At the DFT-r2SCAN level, BaPdPtSn [R3m, rhombohedral] shows a bulk modulus of 66 GPa. At the DFT-r2SCAN level, Ni7GaP2 [I4/mmm] shows a width of hyperbolic range of 0.00 eV and a mean interband ε2 from 800 to 2500 nm of 44. At the DFT-HSE06 level, CeHgLaO₂ [I4mm, tetragonal] shows a calculated band gap of 0.00 eV. According to r2SCAN+U, Cs₂F₆LiTi [C2/m, monoclinic] has a nearest neighbours (Ti–F) of 1.96 Å, a nearest neighbours (Li–F) of 1.98 Å and a nearest neighbours (Cs–F) of 3.15 Å. At the r2SCAN+U level, double perovskite Lu₂MnNiO₆ shows a rms displacement along one axis at 298 K (Lu) of 0.064 Å, a rms displacement along one axis at 298 K (Ni) of 0.060 Å, a rms displacement along one axis at 298 K (Mn) of 0.053 Å and a rms displacement along one axis at 298 K (O) of 0.072 Å. According to DFT-r2SCAN, Co5Zn2GeB2 [P4/mbm] has a volume of 10.1 Å³ per atom. At the DFT-PBEsol level, Pb on the Au site in delta-AuSn (1 of 16 replaced) shows a substitution energy of 1.37 eV. According to r2SCAN+SOC, Bi₃In₄Se [I-42m, tetragonal] has a density of states within about 0.4 eV of the Fermi level of 0.286 states/eV per atom.